DFT results

| Compound | Space group | Case | Functional | Result |
|---|---|---|---|---|
| HfZr3Mo2Si4 | Amm2 | - | PBEsol+DMFT | largest screened d-shell local moment in the paramagnetic phase 0.087 μB; largest instantaneous d-shell moment m_inst 1.740 μB; m*/m_band 1.060 |
| Rh21NiPt2 | Immm, #71 | - | PBEsol+DMFT | largest screened d-shell local moment in the paramagnetic phase 0.314 μB; largest instantaneous d-shell moment m_inst 1.329 μB; m*/m_band 1.277 |
| CdMnO3 | I4/mcm | on the lattice of CdTiO3 | PBEsol+DMFT | largest screened d-shell local moment in the paramagnetic phase 2.997 μB; largest instantaneous d-shell moment m_inst 3.197 μB |
| V8N (100) surface | P42/mnm, #136 | slab thickness = 4.3 Å | PBEsol+DMFT | largest screened d-shell local moment in the paramagnetic phase 0.673 μB; largest instantaneous d-shell moment m_inst 2.083 μB; m*/m_band 1.563 |